{"compound": "BaB2S4", "space_group": "Cc, #9", "method": "the RPA on formation and cohesion (on r2SCAN's orbitals)", "formation energy by the RPA [eV per atom]": -1.19, "cohesive energy by the RPA [eV per atom]": 4.60}
{"compound": "TiHg", "space_group": "P4/mmm", "method": "the RPA on formation and cohesion (on r2SCAN's orbitals)", "remark": "from hcp Ti", "formation energy by the RPA [eV per atom]": -0.067}